Calculated properties

Au7In2Bi in Cmmm; r²SCAN; energy above hull: 77 meV/atom; cohesive energy: 3.15 eV/atom; states at Fermi level: 0.33 per eV per atom; unenhanced Sommerfeld coefficient: 7.8 mJ/(mol K²); density: 13.53 g/cm³; formation energy with spin-orbit coupling: -0.034 eV/atom
Mn2Am2O7 in Fd-3m; r2SCAN+U; energy above hull: 46 meV/atom; states at Fermi level: 0.44 per eV per atom; unenhanced Sommerfeld coefficient: 11.4 mJ/(mol K²); density: 9.06 g/cm³; formation energy with spin-orbit coupling: -2.658 eV/atom
magnesium zirconium carbide (MgZr3C2) in P6_3/mmc; r²SCAN; energy above hull: 21 meV/atom; cohesive energy: 6.38 eV/atom; states at Fermi level: 0.46 per eV per atom; unenhanced Sommerfeld coefficient: 6.48 mJ/(mol K²); density: 5.18 g/cm³
strontium gold germanide (Sr4Au5Ge2) in P2/m; r²SCAN; energy above hull: 89 meV/atom; cohesive energy: 3.60 eV/atom; states at Fermi level: 0.39 per eV per atom; unenhanced Sommerfeld coefficient: 10.1 mJ/(mol K²); density: 8.66 g/cm³; formation energy with spin-orbit coupling: -0.687 eV/atom
Sc5AsSe4 in Immm; r²SCAN; energy above hull: 20 meV/atom; cohesive energy: 5.10 eV/atom; states at Fermi level: 0.54 per eV per atom; unenhanced Sommerfeld coefficient: 12.8 mJ/(mol K²); density: 5.01 g/cm³
Y-Pd-Au compound YPd3Au3 in R-3; r²SCAN; energy above hull: 59 meV/atom; cohesive energy: 4.32 eV/atom; states at Fermi level: 0.38 per eV per atom; unenhanced Sommerfeld coefficient: 6.30 mJ/(mol K²); density: 13.51 g/cm³; formation energy with spin-orbit coupling: -0.509 eV/atom
strontium calcium indium nitride (Sr2CaInN) in P4/mmm; r2SCAN+rVV10; energy above hull: 61 meV/atom; cohesive energy: 3.40 eV/atom; states at Fermi level: 0.46 per eV per atom; unenhanced Sommerfeld coefficient: 5.45 mJ/(mol K²); density: 4.19 g/cm³
Lu-Zn compound Lu6Zn23 in Fm-3m; r²SCAN; energy above hull: 9 meV/atom; cohesive energy: 2.39 eV/atom; states at Fermi level: 0.28 per eV per atom; unenhanced Sommerfeld coefficient: 19.1 mJ/(mol K²); density: 8.93 g/cm³
Ba-Pd-In-Al compound Ba2Pd6InAl in C2/m; r²SCAN; energy above hull: 90 meV/atom; cohesive energy: 4.10 eV/atom; states at Fermi level: 0.28 per eV per atom; unenhanced Sommerfeld coefficient: 6.7 mJ/(mol K²); density: 7.66 g/cm³
PbFCl-type europium(III) oxychloride (EuOCl) in P4/nmm; r²SCAN; energy above hull: 0.0 meV/atom; cohesive energy: 5.00 eV/atom; states at Fermi level: 0.24 per eV per atom; unenhanced Sommerfeld coefficient: 1.71 mJ/(mol K²); density: 6.32 g/cm³ [experiment: density 6.42 g/cm³]
yttrium manganese germanide (YMn5Ge3) in Cmcm; r²SCAN; energy above hull: 60 meV/atom; cohesive energy: 3.88 eV/atom; states at Fermi level: 0.59 per eV per atom; unenhanced Sommerfeld coefficient: 12.60 mJ/(mol K²); density: 6.21 g/cm³
Hf2ZrIrAg2Al3 in Amm2; r²SCAN; energy above hull: 71 meV/atom; cohesive energy: 5.18 eV/atom; states at Fermi level: 0.59 per eV per atom; unenhanced Sommerfeld coefficient: 12.42 mJ/(mol K²); density: 9.60 g/cm³; formation energy with spin-orbit coupling: -0.506 eV/atom
Sr-Zn-Ga-Sn compound Sr2Zn3Ga4Sn in P-4m2; r²SCAN; energy above hull: 47 meV/atom; cohesive energy: 2.66 eV/atom; states at Fermi level: 0.27 per eV per atom; unenhanced Sommerfeld coefficient: 6.5 mJ/(mol K²); density: 6.02 g/cm³; formation energy with spin-orbit coupling: -0.399 eV/atom
Co-Ag-Zn compound CoAg3Zn4 in P4/mmm; r²SCAN; energy above hull: 38 meV/atom; cohesive energy: 2.42 eV/atom; states at Fermi level: 0.25 per eV per atom; unenhanced Sommerfeld coefficient: 4.72 mJ/(mol K²); density: 9.12 g/cm³
cesium osmium niobium oxide (CsOsNbO6) in Imma; r²SCAN; energy above hull: 15 meV/atom; cohesive energy: 5.61 eV/atom; states at Fermi level: 0.49 per eV per atom; unenhanced Sommerfeld coefficient: 10.44 mJ/(mol K²); density: 6.14 g/cm³; formation energy with spin-orbit coupling: -2.032 eV/atom
Sc4Bi2SbTe in P2/m; r2SCAN+rVV10; energy above hull: 18 meV/atom; cohesive energy: 4.46 eV/atom; states at Fermi level: 0.31 per eV per atom; unenhanced Sommerfeld coefficient: 5.76 mJ/(mol K²); density: 6.78 g/cm³; formation energy with spin-orbit coupling: -1.045 eV/atom
copper vanadium oxide (Cu3V4O12) in Im-3; r2SCAN+U; energy above hull: 67 meV/atom; states at Fermi level: 0.21 per eV per atom; unenhanced Sommerfeld coefficient: 9.3 mJ/(mol K²); density: 5.24 g/cm³
Ba-Sr-Ca-Cu compound Ba2SrCaCu in P4/mmm; r²SCAN; energy above hull: 88 meV/atom; cohesive energy: 2.34 eV/atom; states at Fermi level: 0.79 per eV per atom; unenhanced Sommerfeld coefficient: 9.25 mJ/(mol K²); density: 3.20 g/cm³
Sc-Ru-Rh-In compound Sc4Ru2RhIn in R-3m; r²SCAN; energy above hull: 64 meV/atom; cohesive energy: 5.26 eV/atom; states at Fermi level: 0.61 per eV per atom; unenhanced Sommerfeld coefficient: 11.44 mJ/(mol K²); density: 7.05 g/cm³
Ni-Pt compound Ni7Pt in Fm-3m; r²SCAN; energy above hull: 10 meV/atom; cohesive energy: 4.82 eV/atom; states at Fermi level: 1.11 per eV per atom; unenhanced Sommerfeld coefficient: 20.88 mJ/(mol K²); density: 11.15 g/cm³; formation energy with spin-orbit coupling: -0.035 eV/atom
Ca3WN3 in Cmcm; r²SCAN; energy above hull: 22 meV/atom; cohesive energy: 5.17 eV/atom; states at Fermi level: 0.34 per eV per atom; unenhanced Sommerfeld coefficient: 5.67 mJ/(mol K²); density: 4.97 g/cm³; formation energy with spin-orbit coupling: -1.079 eV/atom
Ca-Mg-Zn-In compound Ca2MgZn3In4 in P-4m2; r²SCAN; energy above hull: 88 meV/atom; cohesive energy: 2.31 eV/atom; states at Fermi level: 0.38 per eV per atom; unenhanced Sommerfeld coefficient: 9.0 mJ/(mol K²); density: 5.42 g/cm³
HfZrBiSb in P-6m2; r2SCAN+rVV10; energy above hull: 71 meV/atom; cohesive energy: 5.02 eV/atom; states at Fermi level: 0.35 per eV per atom; unenhanced Sommerfeld coefficient: 3.24 mJ/(mol K²); density: 9.92 g/cm³; formation energy with spin-orbit coupling: -0.503 eV/atom
LaTaAsO in P4/nmm; r²SCAN; energy above hull: 52 meV/atom; cohesive energy: 6.46 eV/atom; states at Fermi level: 0.43 per eV per atom; unenhanced Sommerfeld coefficient: 4.08 mJ/(mol K²); density: 8.76 g/cm³; formation energy with spin-orbit coupling: -2.063 eV/atom
C2H12FeN10O6 in P-1; r2SCAN+rVV10; energy above hull: 223 meV/atom; cohesive energy: 4.14 eV/atom; states at Fermi level: 0.05 per eV per atom; unenhanced Sommerfeld coefficient: 4.0 mJ/(mol K²); density: 1.96 g/cm³
Ca-La-Co-Bi compound CaLa2CoBi in P4/mmm; r2SCAN+rVV10; energy above hull: 87 meV/atom; cohesive energy: 4.14 eV/atom; states at Fermi level: 0.46 per eV per atom; unenhanced Sommerfeld coefficient: 5.45 mJ/(mol K²); density: 6.79 g/cm³; formation energy with spin-orbit coupling: -0.482 eV/atom
La-Ni-Al compound La3Ni4Al7 in C2/m; r²SCAN; energy above hull: 117 meV/atom; cohesive energy: 4.48 eV/atom; states at Fermi level: 0.49 per eV per atom; unenhanced Sommerfeld coefficient: 16.1 mJ/(mol K²); density: 5.46 g/cm³
Zr-Pd compound Zr2Pd3 in Cmcm; r²SCAN; energy above hull: 21 meV/atom; cohesive energy: 5.47 eV/atom; states at Fermi level: 0.56 per eV per atom; unenhanced Sommerfeld coefficient: 6.65 mJ/(mol K²); density: 9.37 g/cm³
Nb2Fe5SiB2 in P4/mbm; r²SCAN; energy above hull: 133 meV/atom; cohesive energy: 5.63 eV/atom; states at Fermi level: 0.30 per eV per atom; unenhanced Sommerfeld coefficient: 7.2 mJ/(mol K²); density: 8.13 g/cm³
cesium potassium osmium bromide (CsK2OsBr8) in P2/m; r2SCAN+rVV10; energy above hull: 44 meV/atom; cohesive energy: 3.03 eV/atom; states at Fermi level: 0.13 per eV per atom; unenhanced Sommerfeld coefficient: 3.7 mJ/(mol K²); density: 4.58 g/cm³; formation energy with spin-orbit coupling: -1.117 eV/atom
Y6BiP3Se2 in C2/m; r²SCAN; energy above hull: 35 meV/atom; cohesive energy: 5.36 eV/atom; states at Fermi level: 0.32 per eV per atom; unenhanced Sommerfeld coefficient: 9.0 mJ/(mol K²); density: 5.58 g/cm³; formation energy with spin-orbit coupling: -1.838 eV/atom
Ni-Cu-Al compound Ni5Cu2Al in I4/mmm; r²SCAN; energy above hull: 33 meV/atom; cohesive energy: 4.51 eV/atom; states at Fermi level: 0.56 per eV per atom; unenhanced Sommerfeld coefficient: 10.48 mJ/(mol K²); density: 8.49 g/cm³